Computed values

Compound	Symmetry	Case	Method	Remark	Result
LaY<sub>7</sub>O<sub>12</sub>	C2/c	antisite La on the Y sublattice, site 8f at 0.22 0.25 0.72	r²SCAN with HSE06 band edges	-	unpaired electrons (charge 0) 0.00; unpaired electrons (charge -1) 1
C<sub>6</sub>H<sub>3</sub>N<sub>2</sub>SBr	P-1	H vacancy, site 2i at 0.16 0.39 0.13	r²SCAN+rVV10 with HSE06 band edges	further charges may be stable	unpaired electrons (charge 0) 1; unpaired electrons (charge -1) 0.00
Hf2ON2	P1	Fe on Hf's site, site 1a at 0.04 0.25 0.78	r²SCAN with HSE06 band edges	further charges may be stable	unpaired electrons (charge +1) 3; unpaired electrons (charge 0) 4; unpaired electrons (charge -1) 5; unpaired electrons (charge -2) 4
yttrium oxytelluride	I4/mmm	Mg at the Y position	r²SCAN with HSE06 band edges	further charges may be stable	unpaired electrons (charge 0) 1; unpaired electrons (charge -1) 0.00
Ca<sub>2</sub>LaNbO<sub>6</sub>	Pc	Ce at the Ca position, site 2a at 0.23 0.25 0.75	r²SCAN with HSE06 band edges	further charges may be stable	unpaired electrons (charge +2) 0.00; unpaired electrons (charge +1) 1
fergusonite LuNbO4	C2/c	Nb on Lu's site	r²SCAN with HSE06 band edges	further charges may be stable	unpaired electrons (charge +2) 0.00; unpaired electrons (charge +1) 1; unpaired electrons (charge 0) 2
Cs<sub>2</sub>Te<sub>3</sub>	Cmc2<sub>1</sub>	Sb at the Te position, site 4a at 0 0.28 0.65	r²SCAN+rVV10 with HSE06 band edges	-	unpaired electrons (charge +1) 0.00; unpaired electrons (charge 0) 1; unpaired electrons (charge -1) 0.00
Hg3ZnS4	P-43m	interstitial S	r²SCAN+rVV10 with HSE06 band edges	further charges may be stable	unpaired electrons (charge +4) 0.00; unpaired electrons (charge +2) 0.00; unpaired electrons (charge +1) 1; unpaired electrons (charge 0) 0.00
silica	C222<sub>1</sub>	B at the Si position	r²SCAN with HSE06 band edges	further charges may be stable	unpaired electrons (charge 0) 1; unpaired electrons (charge -1) 0.00
CaZrV2O8	I-4m2	Nb on Zr's site	r²SCAN with HSE06 band edges	-	unpaired electrons (charge +1) 0.00; unpaired electrons (charge 0) 1; unpaired electrons (charge -1) 0.00
Rb<sub>3</sub>PdH<sub>5</sub>	P4/mbm	Rb self-interstitial	r²SCAN with HSE06 band edges	further charges may be stable	unpaired electrons (charge +1) 0.00; unpaired electrons (charge 0) 1
K2NiF4-type calcium orthogermanate	I4/mmm	Ca vacancy	r²SCAN with HSE06 band edges	-	unpaired electrons (charge +2) 2; unpaired electrons (charge +1) 1; unpaired electrons (charge 0) 0.00; unpaired electrons (charge -1) 1; unpaired electrons (charge -2) 0.00